Computed values

Li2WO3(TeO3) in P21/c
functional: r2SCAN
conventional cell volume (Z = 4): 488.4 Å³

MgCdPI in P3m1
functional: PBEsol+D3(BJ)
cell volume: 113.8 Å³
number of atoms in the cell: 4

MnGe (manganese monogermanide) in P63/mmc
functional: r2SCAN
volume of the unit cell: 65.12 Å³
number of formula units Z: 2

CoNb in P4/mmm
functional: PET-OMat-S (machine-learned potential)
conventional cell volume (Z = 1): 28.44 Å³

wurtzite zinc(II) oxide in P63mc
functional: PBEsol
unit cell volume (4 atoms): 47.44 Å³

YAl(BO3)2 in Ibam
functional: r2SCAN
cell volume V (40 atoms): 432.4 Å³

Co2ZrGa in P63/mmc
functional: r2SCAN
volume of the unit cell: 117.9 Å³
number of atoms in the cell: 8

beta-TaNO
functional: PBE
cell volume V: 130.7 Å³
number of atoms in the cell: 12

BAs in P-6m2
functional: r2SCAN+rVV10
unit cell volume (4 atoms): 74.16 Å³

SrPd2SnP in I4mm
functional: SevenNet-l3i5 (machine-learned potential)
volume of the conventional unit cell (10 atoms): 210.8 Å³

In3AlO6 in Cm
functional: PBEsol
cell volume: 243.2 Å³
number of formula units Z: 2
volume per atom: 12.16 Å³

PrPt5 in P6/mmm
functional: MACE-MPA-0 (machine-learned potential)
unit cell volume: 113.6 Å³
number of formula units Z: 1